At the r2SCAN + SOC level, LuRu2 in P63/mmc shows a spin magnetization of 0.06 T.
According to r2SCAN + SOC, Ti6MoFe5 in Cmmm has a spin magnetization of 0.19 T.
According to r2SCAN + SOC, Sc6FeIn2 in P-62m has a spin magnetization of 0.06 T.
According to r2SCAN + SOC, VFe2Pt in P4/mmm has a spin magnetization of 0.63 T.